According to GGA-PBEsol, SrCoS2 (space group P4/nmm, #129) has an atomic volume of 18.6 Å^3/atom.
According to DFT-LDA, ScIr2Hf (space group Fm-3m, #225) has an atomic volume of 16.3 Å^3/atom.